| crystal | space group | case | method | result |
|---|---|---|---|---|
| bismuth indium sulfide (Bi2In4S9) | P21/m, #11 | at 300 K | r2SCAN+rVV10 | frequency below which phonons contribute 50% of κL 40 1/cm; frequency below which phonons contribute 90% of κL 144 1/cm |
| rubidium potassium thallium oxide (RbKTl2O2) | Cm, #8 | at 300 K | r2SCAN | frequency below which phonons contribute 50% of κL 30 1/cm; frequency below which phonons contribute 90% of κL 86 1/cm |
| strontium indium gallium sulfide (Sr2InGaS5) | Cmc21, #36 | at 300 K | r2SCAN | frequency below which phonons contribute 50% of κL 41 1/cm; frequency below which phonons contribute 90% of κL 148 1/cm |
| sodium zinc sulfide (Na6ZnS4) | P63mc, #186 | at 300 K | r2SCAN | frequency below which phonons contribute 50% of κL 43 1/cm; frequency below which phonons contribute 90% of κL 137 1/cm |
| gadolinium hafnium oxide (Gd4Hf3O12) | P-1, #2 | at 600 K | r2SCAN | frequency below which phonons contribute 50% of κL 54 1/cm; frequency below which phonons contribute 90% of κL 146 1/cm |
| zinc manganese tin oxide (ZnMnSn2O6) | R3, #146 | at 300 K | r2SCAN+U | frequency below which phonons contribute 50% of κL 59 1/cm; frequency below which phonons contribute 90% of κL 155 1/cm |
| cesium aluminate | Fd-3m, #227 | at 300 K | r2SCAN | frequency below which phonons contribute 50% of κL 177 1/cm; frequency below which phonons contribute 90% of κL 415 1/cm |
| CaScGaS4 | Imma | at 300 K | r2SCAN | frequency below which phonons contribute 50% of κL 57 1/cm; frequency below which phonons contribute 90% of κL 147 1/cm |
| magnesium orthotitanate | P4122, #91 | at 600 K | r2SCAN | frequency below which phonons contribute 50% of κL 80 1/cm; frequency below which phonons contribute 90% of κL 158 1/cm |
| MgCO3 | P321 | at 600 K | r2SCAN | frequency below which phonons contribute 50% of κL 129 1/cm; frequency below which phonons contribute 90% of κL 254 1/cm |
| SnZnAg2Te2S2 | Fmm2, #42 | at 300 K | r2SCAN+rVV10 | frequency below which phonons contribute 50% of κL 31 1/cm; frequency below which phonons contribute 90% of κL 83 1/cm |
| La2TeO6 | P212121 | at 600 K | r2SCAN | frequency below which phonons contribute 50% of κL 45 1/cm; frequency below which phonons contribute 90% of κL 110 1/cm |
| Cu4ZrTe4 | I-42m | at 600 K | r2SCAN+rVV10 | frequency below which phonons contribute 50% of κL 32 1/cm; frequency below which phonons contribute 90% of κL 66 1/cm |
| La(CN2)Cl | P21/m | at 600 K | r2SCAN | frequency below which phonons contribute 50% of κL 62 1/cm; frequency below which phonons contribute 90% of κL 167 1/cm |
| ZrP2Se6 | R3, #146 | at 600 K | r2SCAN+rVV10 | frequency below which phonons contribute 50% of κL 31 1/cm; frequency below which phonons contribute 90% of κL 82 1/cm |
| RuGa2 | Fddd | at 600 K | r2SCAN | frequency below which phonons contribute 50% of κL 82 1/cm; frequency below which phonons contribute 90% of κL 197 1/cm |
| Y2Mo4O15 | P21/c | at 300 K | r2SCAN | frequency below which phonons contribute 50% of κL 36 1/cm |
| Mn(PO4)F | P-1 | at 600 K | r2SCAN+U | frequency below which phonons contribute 50% of κL 90 1/cm; frequency below which phonons contribute 90% of κL 310 1/cm |
| barium manganese phosphide (BaMn2P2) | I4/mmm, #139 | at 300 K | r2SCAN | frequency below which phonons contribute 50% of κL 62 1/cm; frequency below which phonons contribute 90% of κL 158 1/cm |
| Gd3MnGaS7 | P63 | at 300 K | r2SCAN | frequency below which phonons contribute 50% of κL 34 1/cm; frequency below which phonons contribute 90% of κL 75 1/cm |
| α′-gallium(III) sulfide | Cc, #9 | at 600 K | r2SCAN | frequency below which phonons contribute 50% of κL 44 1/cm; frequency below which phonons contribute 90% of κL 92 1/cm |
| FeSn(PO4)2 | P21/m | at 300 K | r2SCAN+U | frequency below which phonons contribute 50% of κL 53 1/cm; frequency below which phonons contribute 90% of κL 123 1/cm |
| AuTe2S | P-1, #2 | at 300 K | r2SCAN+rVV10 | frequency below which phonons contribute 50% of κL 27 1/cm; frequency below which phonons contribute 90% of κL 72 1/cm |
| CaSb4Te7 | P-3m1, #164 | at 300 K | r2SCAN+rVV10 | frequency below which phonons contribute 50% of κL 38 1/cm; frequency below which phonons contribute 90% of κL 108 1/cm |
| NiSb2O6 | P42/mnm | at 300 K | r2SCAN+U | frequency below which phonons contribute 50% of κL 94 1/cm; frequency below which phonons contribute 90% of κL 199 1/cm |
| BiCa4AsO | I4mm, #107 | at 600 K | r2SCAN | frequency below which phonons contribute 50% of κL 44 1/cm; frequency below which phonons contribute 90% of κL 230 1/cm |
| Ca8N4S | F-43m | at 600 K | r2SCAN | frequency below which phonons contribute 50% of κL 54 1/cm; frequency below which phonons contribute 90% of κL 143 1/cm |
| In4GeS3 | I4/mmm, #139 | at 300 K | r2SCAN | frequency below which phonons contribute 50% of κL 46 1/cm; frequency below which phonons contribute 90% of κL 129 1/cm |
| palladium selenide (Pd7Se2) | P21/c, #14 | at 300 K | r2SCAN | frequency below which phonons contribute 50% of κL 38 1/cm; frequency below which phonons contribute 90% of κL 110 1/cm |
| ferric chloride | P312, #149 | at 300 K | r2SCAN+U+rVV10 | frequency below which phonons contribute 50% of κL 45 1/cm; frequency below which phonons contribute 90% of κL 105 1/cm |
| InLaPO | R-3m, #166 | at 300 K | r2SCAN | frequency below which phonons contribute 50% of κL 44 1/cm; frequency below which phonons contribute 90% of κL 109 1/cm |
| orthorhombic MnCu2GeSe4 | - | at 300 K | r2SCAN | frequency below which phonons contribute 50% of κL 29 1/cm; frequency below which phonons contribute 90% of κL 76 1/cm |